DFT results

When FMnO₃Sb (No. 14) is calculated with PBE+U, the magnetic moment is 0.00 μB per formula unit.